formula, space group, theory, result
LiTcSn4, I4/mcm, r2SCAN+rVV10, density 7.67 g/cm³; energy above competing phases -4 meV/atom; cohesive energy 3.83 eV/atom; states at Fermi level 0.54 per eV per atom
Nd8NiGa7O24, "P-1, No. 2", r2SCAN+U, density 7.50 g/cm³